Calculated properties

- I41md NbAs(001) on Fm-3m TaC(100): r²SCAN+rVV10 shortest interatomic distance across the interface 2.24 Å, contact potential V_c 0.887 eV
- Na₂LiInSb₂ (No. 72): r²SCAN+rVV10 volume per atom 26.8 Å3/atom
- Zr2PbP (P63/mmc), -1% biaxial strain in the (10-10) plane: r²SCAN (remark: doubtful: the average over energy may be far from the value at the Fermi level itself, and can even change the other way) near-Fermi-level density of states (DOS, window half-width ≈ 0.2 eV) 0.714 states/eV per atom
- V₂GeO (No. 160): HSE06 (remark: doubtful: the cell isn't fully relaxed) lowest zone-center optical phonon frequency (negative if imaginary) 68.92 1/cm
- BaRuV₂O₈ (No. 147): r²SCAN size of the Ru NMR quadrupolar coupling C_Q 169 MHz, highest NQR transition frequency for Ru 50.4 MHz, main component V_zz of the EFG tensor at V 1.28 ×10²¹ V/m², vanadium electric field gradient (EFG) asymmetry parameter 0.41, size of the V NMR quadrupolar coupling C_Q 1.61 MHz, highest NQR transition frequency for V 0.339 MHz
- InAl₃P₃As (No. 8), P_Al⁰ (site 3 of 3), 48-atom cell, from the pure elements: PET-OMat-S (machine-learned potential) energy of formation 2.72 eV
- Nb₃HfO₈ (No. 47), -2% uniaxial strain along [100]: GGA-PBEsol volume per atom 11.8 Å3/atom
- Ta₂Te₂Se (No. 12): r²SCAN+rVV10 theoretical band gap 0.00 eV